Computed values

At the DFT-r2SCAN level, Ni₂HgGe (Fm-3m) shows a unit-cell volume of 224.4 Å³ and a number of formula units Z of 4.
According to EAM (force field), Co₅Ni₃Cu₂ (Amm2) has a unit cell volume (20 atoms) of 224.3 Å³.
At the r2SCAN+rVV10 level, Cs2Hg2P2Se6 (C2/m) shows a unit cell volume (Z = 2) of 759.4 Å³.
According to DFT-r2SCAN, Sc₃Pd₄In₂ (P-3m1) has a cell volume of 162.1 Å³, a number of atoms in the cell of 9 and a volume per atom of 18.01 Å³.
According to PBE+U, In2Mn4O9 (C2/m) has a conventional cell volume (60 atoms) of 754.8 Å³.
At the DFT (LDA) level, MgCr₅O₈ (F-43m) shows a cell volume V (Z = 4) of 566.0 Å³ and a volume per atom of 10.11 Å³.
According to PET-OMat-S+D3(BJ) (machine-learned potential), CsNa₂VSe₄ (I-42m) has a unit cell volume of 491.4 Å³ and a number of atoms in the cell of 16.
According to DFT-r2SCAN, BeB2O4 (I-4) has a unit cell volume of 96.74 Å³ and a number of formula units Z of 2.
At the MACE-MPA-0 (machine-learned potential) level, MgLaAg₂ (R-3m) shows a cell volume V (hexagonal axes) of 294.9 Å³ and a number of formula units Z of 3.
According to r2SCAN+D3(BJ), W₂S₃Se (P2₁/m) has a conventional cell volume of 223.9 Å³ and a number of formula units Z of 2.
At the DFT-r2SCAN level, SrAuIn₂ (Cmcm) shows a cell volume V (16 atoms) of 408.2 Å³ and a volume per atom of 25.51 Å³.
At the DFT-PBEsol level, Sc₂ZrNiCu₂AlGa₂ (Amm2) shows a unit cell volume of 283.3 Å³ and a number of formula units Z of 2.
At the r2SCAN+rVV10 level, ScRh₃ (P6₃/mmc) shows a volume of the conventional unit cell of 117.7 Å³ and a number of formula units Z of 2.
According to DFT-r2SCAN, Ba₄PbO₆ (R-3c) has a unit cell volume (hexagonal axes) of 1232 Å³ and a number of formula units Z of 6.
At the DFT-r2SCAN level, WNi₃Pt₃Cu₅ (Cm) shows a unit cell volume (Z = 2) of 303.5 Å³ and a volume per atom of 12.65 Å³.
According to r2SCAN+SOC, Co₂HfSi₂ (I4/mmm) has a unit cell volume (Z = 2) of 130.6 Å³.
According to DFT-r2SCAN, Bi2SnS4 (R-3m) has a conventional cell volume (hexagonal axes) of 557.6 Å³, a number of formula units Z of 3 and a volume per atom of 26.55 Å³.
At the DFT-r2SCAN level, Sm₂ZrS₅ (Pnma) shows a conventional cell volume of 675.2 Å³ and a number of atoms in the cell of 32.
At the DFT (LDA) level, SnSb₂O₆ (C2/c) shows a cell volume V of 449.3 Å³ and a number of atoms in the cell of 36.
According to DFT-r2SCAN, SiTe₂ (Pa-3) has a unit cell volume of 314.0 Å³ and a number of atoms in the cell of 12.
At the DFT-r2SCAN level, SrTiF₆ (Fm-3m) shows a unit cell volume (32 atoms) of 631.7 Å³.
At the DFT-r2SCAN level, LiPd₂Sn (Fm-3m) shows a conventional cell volume of 249.3 Å³ and a number of formula units Z of 4.
According to DFT-PBEsol, MgZn₃S₂Se₂ (C2) has a unit cell volume of 345.2 Å³ and a number of formula units Z of 2.
At the r2SCAN+SOC level, VZn₂Ga (C2/m) shows a volume of the unit cell of 109.5 Å³ and a number of formula units Z of 2.